Task: estimate the the study of a defect (r2SCAN+rVV10, along one configuration coordinate) result for Pd on Ag's site in KCaAgSnO4 in P21/c.
Answer: RT width of the acceptor PL band 0.37 eV and HR factor of the defect 6.7